Simulation summary

Q: What does r²SCAN give for SnGe₄C in Cm?
A: The unit cell volume (Z = 2) is 244.4 Å³.

Task: estimate the r²SCAN result for BaPdO3 in Pm-3m.
Answer: unit cell volume 66.80 Å³ and number of atoms in the cell 5